Calculated properties

Q: What does PBEsol give for GdCuAs<sub>2</sub> (gadolinium copper arsenide) (P4/nmm, tetragonal)?
A: The a-axis resistivity at 300 K is 16 μΩ cm and the c-axis resistivity at 300 K is 370 μΩ cm.

Task: estimate the r2SCAN result for intermetallic Ta<sub>6</sub>W (C2/m, monoclinic).
Answer: C<sub>46</sub> 2.1 GPa

Task: estimate the HSEsol result for a (10-10)-oriented intermetallic Nb<sub>2</sub>Co<sub>3</sub>Al surface (P6<sub>3</sub>/mmc, hexagonal) (film thickness 4.2 Å).
Answer: near-Fermi-level density of states (DOS, window half-width ≈ 0.2 eV) 0.521 states/eV per atom

Q: What does r2SCAN give for HoIr3O6 (C2/m)?
A: The density ρ is 11.11 g/cm3 and the energy relative to competing phases is 257 meV atom⁻¹.

Task: estimate the r2SCAN+U shifted to the HSE06 gap result for Fr<sub>2</sub>LiCeCl<sub>6</sub> (francium lithium cerium chloride) (Fm-3m, cubic).
Answer: static refractive index n(0) 1.64, high-frequency dielectric constant ε<sub>∞</sub> 2.69, optical constant n at 589 nm 1.65, Abbe number (ν<sub>d</sub>) 63, direct optical absorption onset E<sub>onset</sub> at 1 μm⁻¹ 6.19 eV and calculated offset of the absorption onset above the band gap 1.35 eV

Task: estimate the r2SCAN result for intermetallic CaZn<sub>5</sub> (Cmcm, orthorhombic).
Answer: color coordinate L* 83, CIELAB a* -1, yellowness (b*) -1 and C*<sub>ab</sub> 2

Task: estimate the LDA result for Au4InSi (P-1).
Answer: near-Fermi-level density of states (DOS, window half-width ≈ 0.4 eV) 0.323 states/eV per atom

Q: What does r2SCAN give for Y<sub>6</sub>UO<sub>12</sub> (yttrium uranium oxide) (R-3, rhombohedral)?
A: The root-mean-square displacement of yttrium along the c axis at 298 K is 0.065 Å, the r.m.s. amplitude of thermal vibration of Y transverse to the c-axis at T = 298 K is 0.068 Å, the root-mean-square displacement of uranium along the c axis at 298 K is 0.055 Å, the r.m.s. amplitude of thermal vibration of U transverse to the c-axis at T = 298 K is 0.054 Å, the root-mean-square displacement of oxygen along the c axis at 298 K is 0.079 Å and the r.m.s. amplitude of thermal vibration of O transverse to the c-axis at T = 298 K is 0.085 Å.